Task: estimate the DFT-PBEsol result for Ti7Mn2 [C2/m].
Answer: cell volume per atom 14.9 Å^3/atom

Q: What does r2SCAN+rVV10 give for Tl3SmY2Se6 [C2/m]?
A: The electron effective mass along the a axis is 0.52 m_e, the me*[010] is 0.55 m_e and the out-of-plane (⊥ ab) electron effective mass m* is 6.3 m_e.

Task: estimate the DFT (r2SCAN) result for MgFe2Rh3 [P4/mmm].
Answer: DOS at EF 0.13 per eV per atom

Q: What does DFT (r2SCAN) give for Mo2GaC MAX phase [P63/mmc] (remark: without LO-TO splitting)?
A: The highest optical phonon frequency at Γ is 608 1/cm.

Q: What does PET-OMAD-S (machine-learned potential) give for TaNbN2 [Fmmm]?
A: The E_f is -0.86 eV/atom.

Q: What does DD-r2SCANH give for an I_i^0 center in Li2TlI3 [P-4m2] (48-atom simulation cell) (remark: doubtful)?
A: The calculated largest Eg near the Fermi energy is 1.753 eV.

Task: estimate the DFT (r2SCAN) result for MgB2C6 [P-31m].
Answer: E_f -0.02 eV/atom

Q: What does DFT (r2SCAN) give for Hf4GaAlN2 [P-6m2]?
A: The elastic constant C11 is 319 GPa, the elastic constant C12 is 84.9 GPa, the elastic constant C13 is 108 GPa, the elastic constant C33 is 282 GPa and the elastic constant C44 is 129 GPa.

Q: What does r2SCAN+rVV10 give for LaY2Te4 [Cmcm]?
A: The DOS at EF is 0.40 per eV per atom.

Q: What does r2SCAN+rVV10 with HSE06 band edges give for a Cl_S center in MgPSeS2 [C2/m] (at the allowed chemical potentials that minimize its formation energy)?
A: The midgap formation energy is 1.52 eV.

Q: What does DFT (r2SCAN) give for samarium oxide fluoride [Pnma] (300 K)?
A: The percentage ratio of third-order to harmonic forces under classical thermal sampling is 14, the percent 4-phonon contribution to τ⁻¹ of heat-carrying phonons is 23 and the percent of lattice heat conduction due to interband phonon tunneling is 17.

Q: What does DFT (r2SCAN) give for SrIrCuSi2 [I-4m2]?
A: The spectral width of the hyperbolic regime is 0.00 eV and the average interband ε₂ between 800 and 2500 nm is 29.

Task: estimate the DFT (r2SCAN) result for ErRhGe [Pnma] (remark: metallic, and in good metals electrons carry most of the heat).
Answer: Pugh's ductility index (B/G) 2.16, longitudinal elastic wave velocity (vl) 4.56 km/s, transverse sound velocity 2.44 km/s, mean sound speed 2.73 km/s, Debye temperature 309 K and amorphous limit of the lattice thermal conductivity 0.76 W m-1 K-1

Task: estimate the r2SCAN+U result for Fr2NpBr6 [Fm-3m].
Answer: mean net atomic charge of Fr from Bader analysis 0.88 e, mean net atomic charge of Np from Bader analysis 2.16 e and mean net atomic charge of Br from Bader analysis -0.65 e

Q: What does hybrid DFT (HSE06) give for Pb7SnTe8 [Fm-3m]?
A: The E_f is -0.45 eV/atom.

Task: estimate the r2SCAN+rVV10 result for KBaPSe4 [Pnma].
Answer: mean net atomic charge of K from Bader analysis 0.85 e, mean net atomic charge of Ba from Bader analysis 1.47 e, mean net atomic charge of P from Bader analysis 0.53 e and mean net atomic charge of Se from Bader analysis -0.71 e

Q: What does DFT (r2SCAN) give for NaMnSb [P4/nmm]?
A: The ⟨V_Bader⟩(Na) is 10.5 Å3, the ⟨V_Bader⟩(Mn) is 16.4 Å3 and the ⟨V_Bader⟩(Sb) is 47.2 Å3.

Task: estimate the DFT (r2SCAN) result for PtSi2 [Fm-3m].
Answer: minimum optical phonon frequency ω_min at the Γ point (imaginary modes negative) 254.9 1/cm

Task: estimate the DFT (r2SCAN) result for AgNbWO6 [P-31c].
Answer: G 26.9 GPa, Young's modulus 72.8 GPa, Poisson's ratio 0.35, mass density 6.74 g cm⁻³, bulk modulus 60.6 GPa and elastic anisotropy index Aᵁ 3.0

Q: What does DFT (r2SCAN) give for SrPb2O2Se [P2_1/m] (300 K)?
A: The percentage ratio of third-order to harmonic forces under classical thermal sampling is 20, the percent 4-phonon contribution to τ⁻¹ of heat-carrying phonons is 13 and the percent of lattice heat conduction due to interband phonon tunneling is 11.

Q: What does r2SCAN+rVV10 give for uranium monobismuthide [R-3m]?
A: The electric field gradient Vzz at Bi is -5.42 ×10²¹ V/m², the η of the EFG at Bi is 0.00, the Bi NQCC (absolute value) is 55.3 MHz and the highest Bi NQR frequency is 9.22 MHz.

Q: What does r2SCAN-L give for Na4Be4As3P [I4mm]?
A: The orientationally averaged effective hole mass (harmonic average) is 0.346 m_e and the E_mix (ref. NaBeP and NaBeAs, both P4/nmm) is 1.946 meV/atom.

Task: estimate the DFT (r2SCAN) result for Ba2Pd4CuSb3 [P-4m2].
Answer: Sb 5s orbital occupancy per atom 1.7, occupied Sb 5s band center relative to the Fermi level -9.59 eV, Sb 5p orbital occupancy per atom 3.8 and occupied Sb 5p band center relative to the Fermi level -2.98 eV

Q: What does hybrid DFT (HSE06) give for garnet Li3La3Te2O12?
A: The calculated smallest direct gap is 5.11 eV, the calculated Eg (with SOC) is 5.12 eV, the mass density is 5.70 g cm⁻³ and the E_compound − E_competing phases is -32 meV/atom.

Q: What does DFT (r2SCAN) give for Co3Pt2Ga8 [Cmmm]?
A: The net magnetic moment μ is 0.00 Bohr magnetons per atom.

Task: estimate the hybrid DFT (HSE06) result for AgAl3As2Te2 [P-4m2].
Answer: calculated smallest direct gap 1.64 eV

Task: estimate the r2SCAN+rVV10 result for Al2TeSe [P-6m2].
Answer: cell volume per atom 28.0 Å^3/atom

Q: What does DFT (r2SCAN) give for Y2Au4ZnAl3 [P-4m2]?
A: The ⟨V_Bader⟩(Y) is 16.6 Å3, the ⟨V_Bader⟩(Au) is 30.4 Å3, the ⟨V_Bader⟩(Zn) is 14.6 Å3 and the ⟨V_Bader⟩(Al) is 8.4 Å3.

Task: estimate the hybrid DFT (HSE06) result for In2PtAg [P4/mmm].
Answer: calculated band gap Eg 0.00 eV

Q: What does DFT (r2SCAN) give for Na2PmSmS4 [P2/m] (remark: 4f levels left out)?
A: The calculated band gap Eg is 2.56 eV.

Task: estimate the r2SCAN+rVV10 result for ZrTi3As2 [I4mm].
Answer: E_f -1.02 eV/atom

Task: estimate the DFT (r2SCAN) result for SrPd5Ag7 [Imm2].
Answer: L* 78, CIELAB a* 1, color parameter b* 4 and CIELAB chroma C* 5